First-principles data

When Pb₂CuB₂O₆ (space group P2₁/c) is calculated with DFT (r2SCAN), the B a-axis RMS displacement at 298 K is 0.095 Å, the b-axis RMS displacement of B at 298 K is 0.088 Å, the root mean square atomic displacement (B, ∥ c, 298 K) is 0.093 Å, the O a-axis RMS displacement at 298 K is 0.106 Å, the b-axis RMS displacement of O at 298 K is 0.098 Å and the root mean square atomic displacement (O, ∥ c, 298 K) is 0.121 Å.